F6LuV (C2/m) was studied in HSE06 hybrid DFT, where its sizes of the largest moments within atomic spheres (V) equals 1.55 μB. the Cu6Sn5 (001)/strontium oxide (100) contact was studied in r2SCAN+rVV10 with HSE06 band edges (remark: this method failed a lab check: a barrier's change between two metals on one substrate), where its electron barrier equals 1.89 eV and its hole barrier equals 2.89 eV. Within AM05, Zr2TiCu (P4/mmm) is found to have a density of states within about 0.2 eV of the Fermi level of 0.791 states/eV per atom and a mean Fermi velocity of 3.038 10⁵ m/s. Within r2SCAN meta-GGA, Si on C's site next to Si on C's site in 4H-SiC (P63mc) is found to have a binding energy (positive if they attract) (Si_C(+1) + Si_C(+1) → Si_C–Si_C(+2)) of 1.12 eV, a binding energy (positive if they attract) (Si_C(0) + Si_C(+1) → Si_C–Si_C(+1)) of 0.82 eV and a binding energy (positive if they attract) (Si_C(0) + Si_C(0) → Si_C–Si_C(0)) of 0.09 eV. A F atom occupying an O lattice site (F_{O}) in barium tetragermanate-type BaO9Si4 (P321) (6g site at (0.26, 0.74, 0.68), under growth conditions most favorable to the defect) was studied in r2SCAN with HSE06 band edges, where its formation energy with Fermi level in mid gap equals 0.48 eV. Ca2Ge2InLi (Pnma) was studied in r2SCAN meta-GGA, where its elastic constant (C11) equals 86.4 GPa, its elastic constant (C12) equals 24.1 GPa, its elastic constant (C13) equals 20.9 GPa, its elastic constant (C22) equals 113 GPa, its elastic constant (C23) equals 23.4 GPa and its elastic constant (C33) equals 103 GPa. Ag2Al3CuMoW (P4mm) ((1,1) superlattice) was studied in GGA-PBEsol (remark: doubtful: the average over energy may be far from the value at the Fermi level itself, and can even change the other way), where its density of states within about 0.4 eV of the Fermi level equals 0.609 states/eV per atom. WC-type molybdenum monocarbide ((0001)-plane biaxial strain: -1%) was studied in HSE03, where its volume equals 10 Å³/atom.